We ran r2SCAN+rVV10 and r2SCAN on KSmTe2 (space group R-3m) and found that its Frohlich constant for electrons is 1.59, its electron polaron binding energy is 32 meV, its polaronic electron mass is 0.65 m0, its Fröhlich coupling constant α for holes is 1.53, its hole-polaron binding energy E_b is 31 meV and its polaron effective mass m_p* (holes) is 0.65 m0. We ran r²SCAN on GePN3 (space group P2_1) and found that its Frohlich constant for electrons is 1.02, its electron polaron binding energy is 96 meV, its polaronic electron mass is 0.62 m0, its Fröhlich coupling constant α for holes is 2.53, its hole-polaron binding energy E_b is 242 meV and its polaron effective mass m_p* (holes) is 5.0 m0. We ran r2SCAN+rVV10 and r2SCAN on C2H4N8O2Zn (space group C2/c) and found that its Frohlich constant for electrons is 6.31 and its averaged LO-phonon energy E_LO is 43 meV. When spinel Y2MgS4 is calculated with r²SCAN, the Frohlich constant for electrons is 1.45, the electron polaron binding energy is 62 meV, the polaronic electron mass is 0.60 m0, the Fröhlich coupling constant α for holes is 2.27, the hole-polaron binding energy E_b is 99 meV and the polaron effective mass m_p* (holes) is 2.1 m0. We ran r2SCAN+rVV10 and r2SCAN on Cs3Er2Br9 (space group R-3c) and found that its Frohlich constant for electrons is 8.48, its Fröhlich coupling constant α for holes is 6.47 and its averaged LO-phonon energy E_LO is 14 meV. We ran r²SCAN on Nb2TeO8 (space group C2/m) and found that its Frohlich constant for electrons is 2.04, its electron polaron binding energy is 167 meV, its polaronic electron mass is 1.2 m0 and its averaged LO-phonon energy E_LO is 80 meV. We ran r²SCAN on Cu3TaTe2S2 (space group Cmm2) and found that its Frohlich constant for electrons is 0.119, its electron polaron binding energy is 4.1 meV, its polaronic electron mass is 1.0 m0, its Fröhlich coupling constant α for holes is 0.082, its hole-polaron binding energy E_b is 2.8 meV and its polaron effective mass m_p* (holes) is 0.50 m0. When BaSiP2 (space group I-42d) is calculated with r2SCAN+rVV10 and r2SCAN, the Frohlich constant for electrons is 0.634, the electron polaron binding energy is 20 meV, the polaronic electron mass is 0.49 m0, the Fröhlich coupling constant α for holes is 0.704, the hole-polaron binding energy E_b is 22 meV and the polaron effective mass m_p* (holes) is 0.64 m0. We ran r2SCAN+rVV10 and r2SCAN on MgGaAlTeSe3 (space group P1) and found that its Frohlich constant for electrons is 0.541, its electron polaron binding energy is 19 meV, its polaronic electron mass is 0.27 m0 and its averaged LO-phonon energy E_LO is 34 meV. We ran r2SCAN+rVV10 and r2SCAN on Hg2O(NO3) (space group P21/c) and found that its Frohlich constant for electrons is 2.86, its electron polaron binding energy is 78 meV, its polaronic electron mass is 1.4 m0, its Fröhlich coupling constant α for holes is 3.62, its hole-polaron binding energy E_b is 100 meV and its polaron effective mass m_p* (holes) is 2.9 m0. We ran r²SCAN on YAg2BiS4 (space group P2/m) and found that its Frohlich constant for electrons is 0.911, its electron polaron binding energy is 23 meV, its polaronic electron mass is 0.29 m0, its Fröhlich coupling constant α for holes is 1.04, its hole-polaron binding energy E_b is 27 meV and its polaron effective mass m_p* (holes) is 0.34 m0. When Ga2TeSeS (space group Cc) is calculated with r2SCAN+rVV10 and r2SCAN, the Frohlich constant for electrons is 0.764, the electron polaron binding energy is 20 meV, the polaronic electron mass is 0.46 m0, the Fröhlich coupling constant α for holes is 1.10, the hole-polaron binding energy E_b is 30 meV and the averaged LO-phonon energy E_LO is 26 meV. We ran r²SCAN on RbScO2 (space group R-3m) and found that its Frohlich constant for electrons is 2.44, its electron polaron binding energy is 168 meV, its polaronic electron mass is 1.1 m0 and its averaged LO-phonon energy E_LO is 67 meV. We ran r²SCAN on SrGeS2 (space group Pm) and found that its Frohlich constant for electrons is 1.27, its electron polaron binding energy is 39 meV, its polaronic electron mass is 0.64 m0, its Fröhlich coupling constant α for holes is 1.40, its hole-polaron binding energy E_b is 42 meV and its polaron effective mass m_p* (holes) is 0.80 m0. When CsDyZnSe3 (space group Cmcm) is calculated with r2SCAN+rVV10 and r2SCAN, the Frohlich constant for electrons is 2.12, the electron polaron binding energy is 46 meV, the polaronic electron mass is 0.95 m0, the Fröhlich coupling constant α for holes is 2.27, the hole-polaron binding energy E_b is 49 meV and the polaron effective mass m_p* (holes) is 1.1 m0. When Cs2S (space group Pnma) is calculated with r2SCAN+rVV10 and r2SCAN, the Frohlich constant for electrons is 2.28, the electron polaron binding energy is 53 meV, the polaronic electron mass is 0.52 m0 and the averaged LO-phonon energy E_LO is 22 meV. We ran r²SCAN on La2Pd2O7 (space group Fd-3m) and found that its Frohlich constant for electrons is 1.27, its electron polaron binding energy is 51 meV, its polaronic electron mass is 1.4 m0, its Fröhlich coupling constant α for holes is 1.67, its hole-polaron binding energy E_b is 68 meV and its polaron effective mass m_p* (holes) is 2.5 m0. We ran r2SCAN+rVV10 and r2SCAN on Ba4Ag4Si2Te9 (space group Pbam) and found that its Frohlich constant for electrons is 0.835, its electron polaron binding energy is 12 meV, its polaronic electron mass is 0.40 m0, its Fröhlich coupling constant α for holes is 0.767, its hole-polaron binding energy E_b is 11 meV and its polaron effective mass m_p* (holes) is 0.35 m0. When TlErP2Se6 (space group P2_1) is calculated with r2SCAN+rVV10 and r2SCAN, the Frohlich constant for electrons is 2.03, the electron polaron binding energy is 32 meV, the polaronic electron mass is 2.2 m0, the Fröhlich coupling constant α for holes is 1.58, the hole-polaron binding energy E_b is 25 meV and the polaron effective mass m_p* (holes) is 1.2 m0. We ran r2SCAN+rVV10 and r2SCAN on MgCdSe2 (space group R3m) and found that its Frohlich constant for electrons is 0.561, its electron polaron binding energy is 18 meV, its polaronic electron mass is 0.17 m0, its Fröhlich coupling constant α for holes is 1.27, its hole-polaron binding energy E_b is 40 meV and its polaron effective mass m_p* (holes) is 1.0 m0. When CaHAsO4·2H2O (space group Cc) is calculated with r2SCAN+rVV10 and r2SCAN, the Frohlich constant for electrons is 2.59, the electron polaron binding energy is 169 meV, the polaronic electron mass is 0.88 m0, the Fröhlich coupling constant α for holes is 13.0 and the averaged LO-phonon energy E_LO is 63 meV. When melilite-type Sr2ZnGe2O7 is calculated with r²SCAN, the Frohlich constant for electrons is 2.40, the electron polaron binding energy is 121 meV, the polaronic electron mass is 0.65 m0 and the averaged LO-phonon energy E_LO is 49 meV. We ran r²SCAN on Y2CuAuO4 (space group P-6m2) and found that its Frohlich constant for electrons is 1.44, its electron polaron binding energy is 77 meV, its polaronic electron mass is 0.77 m0, its Fröhlich coupling constant α for holes is 4.02, its hole-polaron binding energy E_b is 228 meV and its averaged LO-phonon energy E_LO is 52 meV. We ran r2SCAN+rVV10 and r2SCAN on Ba3Sr3As4P2 (space group P-62m) and found that its Frohlich constant for electrons is 0.749, its electron polaron binding energy is 18 meV, its polaronic electron mass is 0.25 m0, its Fröhlich coupling constant α for holes is 1.22, its hole-polaron binding energy E_b is 29 meV and its polaron effective mass m_p* (holes) is 1.0 m0. When BaCa(BO3)F (space group Cm) is calculated with r²SCAN, the Frohlich constant for electrons is 3.98, the electron polaron binding energy is 179 meV, the polaronic electron mass is 1.4 m0, the Fröhlich coupling constant α for holes is 9.67 and the averaged LO-phonon energy E_LO is 43 meV. We ran r2SCAN+rVV10 and r2SCAN on HfS3 (space group Cmcm) and found that its Frohlich constant for electrons is 0.740, its electron polaron binding energy is 25 meV, its polaronic electron mass is 0.76 m0, its Fröhlich coupling constant α for holes is 0.887, its hole-polaron binding energy E_b is 30 meV and its polaron effective mass m_p* (holes) is 1.2 m0. We ran r2SCAN+rVV10 and r2SCAN on AgAlSnSe4 (space group I-4) and found that its Frohlich constant for electrons is 0.424, its electron polaron binding energy is 11 meV, its polaronic electron mass is 0.21 m0, its Fröhlich coupling constant α for holes is 0.761, its hole-polaron binding energy E_b is 19 meV and its polaron effective mass m_p* (holes) is 0.83 m0. When ZnAuF5 (space group P-1) is calculated with r²SCAN, the Frohlich constant for electrons is 6.62, the Fröhlich coupling constant α for holes is 5.21, the hole-polaron binding energy E_b is 221 meV and the averaged LO-phonon energy E_LO is 39 meV. We ran r²SCAN on Cu4SnP10 (space group R3m) and found that its Frohlich constant for electrons is 0.112, its electron polaron binding energy is 1.4 meV, its polaronic electron mass is 0.21 m0, its Fröhlich coupling constant α for holes is 0.157, its hole-polaron binding energy E_b is 2.0 meV and its polaron effective mass m_p* (holes) is 0.42 m0. When Na2Ge2S5 (space group Cmcm) is calculated with r²SCAN, the Frohlich constant for electrons is 3.57, the electron polaron binding energy is 80 meV, the polaronic electron mass is 2.0 m0 and the averaged LO-phonon energy E_LO is 21 meV. We ran r²SCAN on BaC2 (space group C2/c) and found that its Frohlich constant for electrons is 2.85, its electron polaron binding energy is 113 meV, its polaronic electron mass is 1.1 m0, its Fröhlich coupling constant α for holes is 7.89 and its averaged LO-phonon energy E_LO is 38 meV. When NaB3H8 (space group Pmn2_1) is calculated with r2SCAN+rVV10 and r2SCAN, the Frohlich constant for electrons is 7.62 and the averaged LO-phonon energy E_LO is 25 meV.